formula, symmetry, method, result
tetragonal Ni2TaSi2, I4/mmm, BLYP, heat of formation -0.3 eV/atom
Pb3GaCl7, C2/m, r2SCAN+rVV10, hole effective mass along [010] 0.97 m_0; effective mass of holes in the [101] direction 1.6 m_0; hole effective mass along a direction 15° from [10−1] 4.4 m_0